{"compound": "HfAgAuIn", "space_group": "F-43m", "method": "r2SCAN", "energy above the ground-state hull [meV per atom]": 130, "atomization energy per atom [eV/atom]": 4.02, "N(E_F) [per eV per atom]": 0.31, "γ_band [mJ/(mol K²)]": 2.96, "mass density [g/cc]": 13.06, "formation enthalpy with spin-orbit coupling [eV/atom]": -0.270}
{"compound": "AlAu3Mg2", "space_group": "#65", "method": "r2SCAN", "energy above the ground-state hull [meV per atom]": 26, "atomization energy per atom [eV/atom]": 3.41, "N(E_F) [per eV per atom]": 0.26, "γ_band [mJ/(mol K²)]": 3.66, "mass density [g/cc]": 10.85, "formation enthalpy with spin-orbit coupling [eV/atom]": -0.548}
{"compound": "La6SiAs2S3", "space_group": "#12", "method": "r²SCAN+rVV10", "energy above the ground-state hull [meV per atom]": 16, "atomization energy per atom [eV/atom]": 5.79, "N(E_F) [per eV per atom]": 0.32, "γ_band [mJ/(mol K²)]": 9.1, "mass density [g/cc]": 5.55}
{"compound": "MgTeO4", "space_group": "#65", "method": "r2SCAN", "C_V,m at 50 K [J/(mol K)]": 9.6, "C_V,m at 100 K [J/(mol K)]": 34.2, "C_V,m at 200 K [J/(mol K)]": 79.2, "C_V,m at 298 K [J/(mol K)]": 106.2, "C_V,m at 600 K [J/(mol K)]": 135.6, "C_V,m at 1000 K [J/(mol K)]": 144.6}
{"compound": "a-Co75Si15B10", "method": "r2SCAN", "remark": "a learned potential made the glass; some cells are partly ordered", "vibrational entropy at 300 K [k_B per atom]": 3.08, "energy of zero-point motion [meV per atom]": 46.4}
{"compound": "SrCu2As2", "system": "(100) film, about 11 Å thick (on the ordered crystal's own axes), with Pd for the outermost Cu", "method": "PBEsol+DMFT", "Sommerfeld coefficient γ [mJ/(mol K²)]": 4.380}
{"compound": "Zn3IrSr3", "space_group": "#12", "method": "r2SCAN", "energy above the ground-state hull [meV per atom]": 20, "atomization energy per atom [eV/atom]": 2.71, "N(E_F) [per eV per atom]": 0.58, "γ_band [mJ/(mol K²)]": 9.59, "mass density [g/cc]": 5.72, "formation enthalpy with spin-orbit coupling [eV/atom]": -0.278}
{"compound": "AcSbS", "space_group": "#129", "method": "r²SCAN+rVV10", "atomization energy per atom [eV/atom]": 5.11, "N(E_F) [per eV per atom]": 0.09, "γ_band [mJ/(mol K²)]": 0.60, "mass density [g/cc]": 7.41, "formation enthalpy with spin-orbit coupling [eV/atom]": -1.874}
{"compound": "Fe3Si4", "space_group": "C2/m", "method": "PBEsol+DMFT", "Sommerfeld coefficient γ [mJ/(mol K²)]": 23.681}
{"compound": "Cu8Fe", "space_group": "#139", "method": "r2SCAN", "energy above the ground-state hull [meV per atom]": 78, "atomization energy per atom [eV/atom]": 3.90, "N(E_F) [per eV per atom]": 0.43, "γ_band [mJ/(mol K²)]": 9.09, "mass density [g/cc]": 8.98}
{"compound": "Pd3Ba4Si", "space_group": "#25", "method": "r2SCAN", "energy above the ground-state hull [meV per atom]": 71, "atomization energy per atom [eV/atom]": 3.69, "N(E_F) [per eV per atom]": 0.50, "γ_band [mJ/(mol K²)]": 9.52, "mass density [g/cc]": 5.87}
{"compound": "Zn2CuNi6", "space_group": "#12", "method": "r2SCAN", "energy above the ground-state hull [meV per atom]": 28, "atomization energy per atom [eV/atom]": 3.95, "N(E_F) [per eV per atom]": 0.71, "γ_band [mJ/(mol K²)]": 15.12, "mass density [g/cc]": 9.14}
{"compound": "Mg2Si5O12", "space_group": "#23", "method": "r²SCAN, harmonic", "upper edge divided by lower edge of the lowest-frequency gap in the r2SCAN phonon spectrum (set to 1 without a gap)": 1.22, "zero-point energy (ZPE) calculated with r2SCAN [meV per atom]": 98.3, "S_vib(298 K, r2SCAN) [J/(mol K)]": 289}
{"compound": "MnCo2Ru", "space_group": "P4/mmm", "method": "r2SCAN", "energy above the ground-state hull [meV per atom]": 145, "atomization energy per atom [eV/atom]": 4.71, "N(E_F) [per eV per atom]": 0.63, "γ_band [mJ/(mol K²)]": 5.92, "mass density [g/cc]": 9.23}
{"compound": "Cs2Hg5", "space_group": "C2/m", "method": "r2SCAN", "energy above the ground-state hull [meV per atom]": 7, "atomization energy per atom [eV/atom]": 0.79, "N(E_F) [per eV per atom]": 0.42, "γ_band [mJ/(mol K²)]": 6.93, "mass density [g/cc]": 8.13, "formation enthalpy with spin-orbit coupling [eV/atom]": -0.272}
{"compound": "AlScCO", "space_group": "#166", "method": "r²SCAN, harmonic", "upper edge divided by lower edge of the lowest-frequency gap in the r2SCAN phonon spectrum (set to 1 without a gap)": 1, "zero-point energy (ZPE) calculated with r2SCAN [meV per atom]": 78.1, "S_vib(298 K, r2SCAN) [J/(mol K)]": 58.0}